DFT results

According to DFT (PBEsol), BaTaNbO6 (No. 147) has a unit-cell volume (18 atoms) of 276.7 Å³.
At the r2SCAN meta-GGA level, Fr3CsCuBr3 (Amm2) shows a cell volume V of 822.5 Å³ and a number of atoms in the cell of 16.
At the r2SCAN meta-GGA level, In2WO6 (P21212) shows a cell volume V (18 atoms) of 222.3 Å³.
At the r²SCANh level, Ca15Sc(AsO3)(SeO3)15 (No. 1) shows a unit cell volume of 1114 Å³ and a number of atoms in the cell of 80.
According to r2SCAN meta-GGA, Ba4O3(O2) (No. 166) has a cell volume V (hexagonal axes, 27 atoms) of 566.5 Å³.
According to DFT (PBEsol), Cd3MgTe2Se2 (No. 6) has a unit-cell volume (8 atoms) of 246.9 Å³ and a volume per atom of 30.86 Å³.
According to AM05, SnCdS2 (No. 164) has a unit cell volume of 89.00 Å³ and a number of atoms in the cell of 4.
At the r2SCAN meta-GGA level, Ba4InBi (C2/c) shows a cell volume V (Z = 4) of 1177 Å³.
According to SevenNet-l3i5 (machine-learned potential), Na2AlBO4 (No. 82) has a conventional cell volume of 170.3 Å³ and a number of atoms in the cell of 16.
At the r2SCAN meta-GGA level, Ca2BN (No. 63) shows a unit-cell volume (Z = 4) of 265.4 Å³.
At the GFN1-xTB (tight binding) level, GeSi2 (No. 74) shows a volume of the unit cell of 272.4 Å³ and a number of formula units Z of 4.
At the PET-OMat-S (machine-learned potential) level, FePt2Ni6 (C2/m) shows a cell volume of 217.4 Å³ and a number of atoms in the cell of 18.
According to PET-OMat-S (machine-learned potential), NbC (No. 63) has a unit-cell volume of 100.4 Å³ and a number of formula units Z of 4.
At the r2SCAN meta-GGA level, Sr2MgIn2 (P4/mbm) shows a unit cell volume (Z = 2) of 334.2 Å³.
According to r2SCAN meta-GGA, Hg3Cu7 (No. 12) has a unit cell volume of 288.2 Å³, a number of atoms in the cell of 20 and a volume per atom of 14.41 Å³.
At the PBE+D3(BJ) level, Hg2SeTe (No. 160) shows a unit-cell volume (hexagonal axes) of 387.3 Å³ and a number of formula units Z of 3.
At the r²SCAN+rVV10 level, CsHg2AlSe4 (I222) shows a cell volume V (16 atoms) of 501.6 Å³.
According to SevenNet-l3i5 (machine-learned potential), BaSrRu2O6 (No. 38) has a unit cell volume of 262.3 Å³, a number of atoms in the cell of 20 and a volume per atom of 13.12 Å³.
At the HSE06 hybrid DFT level, HfZr2O6 (No. 14) shows a unit cell volume (Z = 4) of 419.8 Å³ and a volume per atom of 11.66 Å³.
According to DFT (PBEsol), Fe3Co (Pmm2) has a cell volume of 39.22 Å³ and a number of atoms in the cell of 4.
At the PBE+U level, ScSbCo2O6 (No. 146) shows a unit cell volume (hexagonal axes) of 342.3 Å³ and a number of atoms in the cell of 30.
According to EAM (force field), NiAl (No. 198) has a unit cell volume (8 atoms) of 114.0 Å³.
At the HSE03 level, V4N2AsSb (No. 187) shows a unit cell volume of 98.57 Å³ and a number of atoms in the cell of 8.
At the PET-OMat-S (machine-learned potential) level, CuSn5Sb4 (I4/mmm) shows a cell volume V of 555.5 Å³, a number of atoms in the cell of 20 and a volume per atom of 27.78 Å³.